Calculated properties

Formula	Symmetry	Method	Remark	Result
CaRu2BPb2	P4/mmm	r2SCAN	-	volume of the unit cell (Z = 1) 118.0 Å³; volume per atom 19.67 Å³
CdGeBr4	C2/m	r2SCAN+rVV10	-	cell volume (Z = 2) 347.7 Å³
GeCSi6	Pm	PET-OMAD-S (machine-learned potential)	-	unit-cell volume 278.2 Å³; number of formula units Z 2; volume per atom 17.38 Å³
FeSc2RuTe6	Pmn21	r2SCAN+rVV10	-	unit cell volume 510.6 Å³; number of formula units Z 2
MoIr5Al4	P4/mmm	r2SCAN	-	unit cell volume (Z = 1) 136.7 Å³
Au2PbSb	P4/mmm	optB88-vdW	-	cell volume V (Z = 1) 101.8 Å³; volume per atom 25.45 Å³
Ti3Rh6Fe2Ni	C2/m	PBEsol	-	unit cell volume 315.3 Å³; number of atoms in the cell 24; volume per atom 13.14 Å³
Zn5S4Te	P3m1	r2SCAN	-	unit-cell volume 425.4 Å³; number of formula units Z 2
Ba2CuTa3O10	P4/mmm	r2SCAN	-	volume of the conventional unit cell (16 atoms) 253.9 Å³
Cd4ZnHgSe2Te4	P3m1	PBEsol	-	unit cell volume 372.1 Å³; number of atoms in the cell 12
KLiZn2Cl6	C2/c	r2SCAN+rVV10	-	cell volume 1033 Å³; number of atoms in the cell 40
InSn2Sb3	Cmcm	PBEsol	-	volume of the conventional unit cell 671.4 Å³; number of formula units Z 4; volume per atom 27.97 Å³
In2Al5Sb4As3	R3m	r2SCAN+D4	-	unit cell volume (hexagonal axes) 1170 Å³; number of formula units Z 3; volume per atom 27.87 Å³
MgGeO3 ilmenite	-	PET-OMat-S (machine-learned potential)	-	cell volume V (hexagonal axes, 30 atoms) 303.0 Å³
Ba2SrPbTe4	P2/m	HSE06	-	cell volume 318.2 Å³; number of formula units Z 1
MnIrCoSn	F-43m	SOGGA	-	cell volume (Z = 4) 225.9 Å³
ZrMo2Ga4	I4/mmm	r2SCAN	-	unit cell volume (Z = 2) 225.2 Å³
HfZr2S6	P-3m1	PBEsol	-	volume of the unit cell (Z = 1) 165.1 Å³
NaCaCd2GeBi	P21/m	r2SCAN	-	cell volume V (Z = 2) 307.3 Å³
Ga2GeS	R-3m	r2SCAN+SOC	-	volume of the conventional unit cell (hexagonal axes, 12 atoms) 219.5 Å³
Mg2Si2PSbAs2	C2	HSE06	-	unit cell volume 385.7 Å³; number of formula units Z 2
SiO2	I41/amd	rigid-ion Morse (force field)	doubtful: it relaxed to a cell whose proportions differ from the given one's by over 8%	unit cell volume (Z = 4) 107.6 Å³
Hf3Nb3CN5	P2/m	PBE	-	unit cell volume (Z = 1) 137.8 Å³; volume per atom 11.48 Å³
ordered Sb2Se0.5Te2.5	Imm2	PET-MAD-S 1.6 (machine-learned potential)	-	conventional cell volume (20 atoms) 624.3 Å³
CaYBiSe4	P2/m	HSEsol	-	unit-cell volume (Z = 1) 195.9 Å³
Nb3Co2Cu	P-3m1	PBEsol	-	unit-cell volume 83.73 Å³; number of formula units Z 1
Ba2Ga4Se3STe4	Pm	PET-MAD-S 1.6 (machine-learned potential)	-	volume of the unit cell 453.6 Å³; number of atoms in the cell 14
LaAuAsH	P3m1	PET-OMat-S (machine-learned potential)	-	unit cell volume 75.97 Å³; number of formula units Z 1
LuTaO4	I-4m2	HSE06	-	unit cell volume 171.2 Å³; number of formula units Z 2
Al2GaN3	I4/mmm	PBEsol	-	unit cell volume (Z = 2) 104.1 Å³
La5Sn4	C2/m	r2SCAN	-	unit cell volume (18 atoms) 593.6 Å³
FePd(CN)2	R-3m	r2SCAN	-	unit-cell volume (hexagonal axes) 209.5 Å³; number of formula units Z 3